[r²SCAN] orthorhombic Cr2SeS2 in #71: E_f = -0.9 eV/atom
[r²SCAN+rVV10] C8H22I6N2 in P-1: C24 = 1.3 GPa, C25 = -0.2 GPa, C26 = 0.0 GPa, C34 = -1.9 GPa, C35 = 13.0 GPa, C36 = -0.9 GPa
[r²SCAN] LiNbO3-type zinc metatitanate, at 300 kelvin: heat-carrier mean free path (median) = 34 nm, κ-weighted median phonon speed = 3.6 km s⁻¹, median relaxation time of heat-carrying phonons = 8.5 ps
[r²SCAN] tetragonal HoCuAs2 in #129: mean imaginary dielectric constant ε₂ due to interband transitions at wavelengths of 800 to 2500 nm = 15
[r²SCAN] orthorhombic LaYRhPt in #38: CIE 1976 lightness = 77, a* = 0.00, CIELAB b* = 1, C* = 1
[r²SCAN+rVV10] rhombohedral Sb4Te3 in #166: bulk elastic modulus = 34 GPa
[HSE06] tetragonal CeCrZrO6 in #102: theoretical smallest direct gap = 1.97 eV
[r²SCAN+U shifted to the HSE06 gap] rhombohedral Ni2ZrSnO6 in #146: refractive index at 589 nm (E ⊥ c) = 2.10, refractive index at 589 nm for light polarized along c = 2.07
[r²SCAN] tetragonal Sr3AlHO4 in #140: frequency ω of the strongest infrared-active mode = 623 cm^-1, IR intensity of the most intense mode = 1296 km/mol, total intensity of the IR-active modes = 7273 km/mol, maximum polar-mode LO frequency ωLO = 1062 cm^-1
[r²SCAN shifted to the HSE06 gap] orthorhombic BaAgAuS2 in #67: n∞ = 2.69, ε∞ = 7.22, refractive index at 589 nm = 2.97, static electronic birefringence = 0.212, birefringence Δn at 589 nm = 0.359, direct-transition absorption onset at α = 1 × 10⁴ cm⁻¹ = 2.29 eV
[PBEsol] monoclinic Nb4Ta3TiSi4 in #12: average volume per atom = 16 Å³/atom
[r²SCAN] cubic tribarium silicate (Ba3SiO5) in #215: maximum polar-mode LO frequency ωLO = 914 cm^-1
[r²SCAN] Sc2Ni2BiSb in Pm: B/G ratio = 1.57, compressional wave velocity = 5.04 km s⁻¹, transverse acoustic velocity = 2.96 km s⁻¹, average sound velocity = 3.28 km s⁻¹, Debye temperature (ΘD) = 364 K, glass limit of κ_lat = 0.85 W/m-K
[r²SCAN] trigonal Ru2OF5 in #152: B/G ratio = 1.41, compressional wave velocity = 4.58 km s⁻¹, transverse acoustic velocity = 2.76 km s⁻¹, average sound velocity = 3.06 km s⁻¹, Debye temperature (ΘD) = 397 K, glass limit of κ_lat = 1.1 W/m-K
[HSE06] tetragonal Sr2ZnN2 in #139: theoretical smallest direct gap = 1.67 eV
[r²SCAN] hexagonal YAuGa in #194: width of the hyperbolic region = 0.00 eV, mean imaginary dielectric constant ε₂ due to interband transitions at wavelengths of 800 to 2500 nm = 17
[r²SCAN] ε-tetramanganese nitride: bulk elastic modulus = 136 GPa
[r²SCAN] tetragonal Sr2AgZn3Si4 in #115: reflectance dip wavelength = 570 nm, reflectivity at the dip = 43 %
[r²SCAN] hexagonal CoNi6Cu2 in #187: density of states at the Fermi energy = 0.93 per eV per atom
[r²SCAN + spin-orbit coupling] triclinic C22H24N6O12Zn2 in #2: spin-splitting energy ΔE (VB) = 0.00 meV, VB spin-splitting coefficient α = 0.00 eV Å, spin-splitting energy ΔE (CB) = 0.00 meV, spin-splitting coefficient αCB = 0.00 eV Å
[r²SCAN] Ru4IrGa5 in P4/mmm, 193Ir Mössbauer spectrum: isomer shift at Ir nuclei with respect to a metallic Ir absorber = -1.16 mm/s
[HSE06] Er3CuSnS7 in P63, Mg on Er's site (remark: further charges may be stable; 4f levels left out): (+1/0) charge transition level above the VBM = 0.25 eV, (+1/0) charge transition level below the CBM = 2.24 eV, (0/−1) charge transition level above the VBM = 0.49 eV, (0/−1) charge transition level below the CBM = 1.99 eV
[r²SCAN+rVV10] monoclinic Rb2CeScS4 in #10: Ce magnetic moment = 0.98 μ_B
[r²SCAN] tetragonal YNiGa5 in #123 (remark: metallic, and in good metals electrons carry most of the heat): electronic heat conductivity λe at 300 K by the Wiedemann–Franz–Lorenz law = 44 W/m-K, B/G ratio = 1.90, compressional wave velocity = 4.71 km s⁻¹, transverse acoustic velocity = 2.62 km s⁻¹, average sound velocity = 2.92 km s⁻¹, Debye temperature (ΘD) = 336 K, glass limit of κ_lat = 0.83 W/m-K
[r²SCAN+rVV10] monoclinic Pb3Br5Cl in #12: Pb 6s orbital occupancy per atom = 2.0, centre of gravity of the occupied Pb 6s states with respect to the top of the valence band = -6.47 eV, Pb 6p orbital occupancy per atom = 1.3, Br 4p orbital occupancy per atom = 5.4, centre of gravity of the occupied Br 4p states with respect to the top of the valence band = -1.66 eV, Cl 3p orbital occupancy per atom = 5.5
[HSE06] hexagonal SrGaSbO in #186, (11-20) face, outermost layer SrGaSbO, subsurface SrGaSbO, from the bulk band edges: conduction band minimum below the vacuum level = 2.4 eV
[a dielectric-dependent hybrid + spin-orbit coupling] BaxPb1−xSnO3 (x = 0.5)/La0.5Bi0.5In0.25Lu0.75O3, pseudomorphic on SrZrO3(001) (remark: this method failed a lab check: barrier for electrons): conduction band discontinuity ΔEc (positive if higher in La0.5Bi0.5In0.25Lu0.75O3) = 1.88 eV
[PBEsol] orthorhombic Hg3Pd2Ir3Te6 in #63: average volume per atom = 23 Å³/atom
[WC] Y6PdIn2 in P-62m: mean density of states in a window of roughly ±0.2 eV centred on EF = 1.538 states/eV per atom
[AM05] rhombohedral CrFeCo4Al2 in #166: mean density of states in a window of roughly ±0.2 eV centred on EF = 0.639 states/eV per atom, spin polarization around the Fermi energy = 92.28 %, largest atomic spin magnetic moment = 2.745 μ_B
[r²SCAN+U] rhombohedral Ba4Mn3TiO12 in #166: modulus of rigidity (G) = 75.3 GPa, E-modulus = 191 GPa, transverse contraction ratio = 0.27, theoretical density = 6.15 g cm⁻³, B = 135 GPa, elastic anisotropy index Aᵁ = 0.44
[HSEsol] monoclinic Si2HCl5 in #14, under an applied pressure of 1.5 GPa: theoretical energy band gap = 5.8 eV